DFT results

| compound | symmetry | functional | remark | result |
|---|---|---|---|---|
| Sc3Hf2TaB12 | #191 | r2SCAN meta-GGA | - | total spin moment 0.00 μB per formula unit |
| GdScCu4 | #51 | HSE06 hybrid DFT | other calculations of this phase find no net moment | magnetic moment 7.42 μB/formula unit |
| Mn2CrHf2N5 | #160 | r2SCAN+rVV10 | - | total magnetic moment 0.00 μB/formula unit |
| Gd3MgO | #221 | r2SCAN meta-GGA | - | total spin moment 0.00 μB/formula unit |